| Formula | Symmetry | System | Method | Result |
|---|---|---|---|---|
| monoclinic MgAlO(PO4) | P21/c, monoclinic | - | HSE06 | calculated lowest direct bandgap 7.02 eV; calculated E_g (with SOC) 6.97 eV |
| monoclinic V2OF5 | C2, monoclinic | - | r²SCAN+U | V_zz at the O nucleus -0.68 ×10²¹ V/m²; asymmetry parameter of the electric field gradient at O 0.44; magnitude of e²qQ/h at the O site 0.420 MHz; maximum oxygen nuclear quadrupole resonance (NQR) frequency 0.122 MHz |
| trigonal Pa3TeI7 | P3m1, trigonal | - | r²SCAN+rVV10 | Pa atomic magnetic moment μ(Pa) 1.44 Bohr magnetons; Te atomic magnetic moment μ(Te) -0.04 Bohr magnetons |
| rhombohedral BaCaPtGa | R3m, rhombohedral | - | PBEsol | room-temperature resistivity 63.6 uOhm cm |
| Ca3AgGa2 | P4/mmm | - | r2SCAN | bulk modulus K 42 GPa |
| TiNiSnS3 | - | As_{Sn} in a sheet, 1 in 6 | HSE06 | density of states N(E) averaged over approximately E_F ± 0.4 eV 0.113 states/eV per atom |
| La4SnBi2 | I-42d | - | r²SCAN+rVV10 | magnetisation μ_0M 0.088 T; spin polarization at the Fermi level 51 % |
| orthorhombic BaCaAg3 | Cmcm, orthorhombic | - | r²SCAN+rVV10 | elongation of the Wulff shape 1.07; flatness of the minimum-surface-energy crystal shape 1.088; area-weighted mean surface energy from the Wulff construction 0.69 J m-2; formation energy of a 5 nm nanoparticle -0.094 eV/atom; particle sphericity from the Wulff construction 0.93 |